DFT results

| compound | space group | system | functional | wavenumber of the lowest-lying optical phonon at the Brillouin zone centre (negative if imaginary) [cm-1] |
|---|---|---|---|---|
| Ag1 Cu8 | I4/mmm | (001) in-plane biaxial strain of +1.6% | PET-OMAD-S (machine-learned potential) | 63.37 |